First-principles data

S on O's site in alpha-Ga2O3 (space group R-3c) was studied in HSE06 (remark: further charges may be stable), where its E(2+/0) - E$_{VBM}$ equals 1.83 eV and its E$_{CBM}$ - E(2+/0) equals 2.79 eV. A Se vacancy defect in InSiSe$_{3}$ (space group P$\bar{3}$1m, No. 162) was studied in r²SCAN+rVV10 with HSE06 band edges, where its E(2+/+) - E$_{VBM}$ equals 0.37 eV, its E$_{CBM}$ - E(2+/+) equals 1.27 eV, its E(+/0) - E$_{VBM}$ equals 0.69 eV and its E$_{CBM}$ - E(+/0) equals 0.95 eV. Within DD-RSH-CAM, a Tm antisite on the Ag site in TmAgSe$_{2}$ (space group P2$_{1}$2$_{1}$2$_{1}$, No. 19) (remark: further charges may be stable; 4f levels left out) is found to have an E(2+/+) - E$_{VBM}$ of 1.78 eV and an E$_{CBM}$ - E(2+/+) of 0.51 eV. Within HSE06, an Al vacancy defect in CuAu-ordered copper aluminum disulfide (remark: further charges may be stable) is found to have an E(−/2−) - E$_{VBM}$ of 1.02 eV, an E$_{CBM}$ - E(−/2−) of 1.74 eV, an E(2−/3−) - E$_{VBM}$ of 1.54 eV and an E$_{CBM}$ - E(2−/3−) of 1.22 eV. Within PBE0, a pair made of W at the Hf position and Y at the Hf position in baddeleyite-type hafnium oxide is found to have an E(+/0) - E$_{VBM}$ of 3.42 eV, an E(0/−) - E$_{VBM}$ of 4.09 eV and an E(−/2−) - E$_{VBM}$ of 5.56 eV. Within r²SCAN, a pair made of Sr at the Zr position and Y at the Zr position in monoclinic zirconia (remark: the host may rearrange around Sr_Zr–Y_Zr(0); the host may rearrange around Sr_Zr–Y_Zr(-1)) is found to have an E(0/−) - E$_{VBM}$ of 0.17 eV. Within r²SCAN with HSE06 band edges, H in an interstitial position in monoclinic barium disilicate is found to have an E(+/−) - E$_{VBM}$ of 4.40 eV and an E$_{CBM}$ - E(+/−) of 2.18 eV. Mg on Al's site in Al2BiSb (space group I-42d) was studied in DD-RSH-CAM, where its E(0/−) - E$_{VBM}$ equals 0.03 eV and its E$_{CBM}$ - E(0/−) equals 1.32 eV.